rhombohedral Co₃Fe₃Si₂ (R3m); DFT-r2SCAN; zero-point volume expansion 0.55 % of volume; average atomic volume at 300 K 10.95 Å3/atom; mass density at 300 K 7.59 g/cm3; B_static 238 GPa; bulk modulus B at 0 K 232 GPa; bulk modulus B at 300 K 228 GPa
antifluorite Rh₂As; DFT-r2SCAN; zero-point volume expansion 0.36 % of volume; average atomic volume at 300 K 15.50 Å3/atom; mass density at 300 K 10.03 g/cm3; B_static 209 GPa; bulk modulus B at 0 K 206 GPa; bulk modulus B at 300 K 201 GPa